First-principles data

Crystal; Space group; Method; Result
MgCd4S5; R3m, rhombohedral; HSE06; ΔHf -0.94 eV atom⁻¹
Au4Ga2Bi3; C2/m; r2SCAN; "Re εr at 633 nm wavelength -20; optical dielectric constant (imaginary part, 633 nm) 29"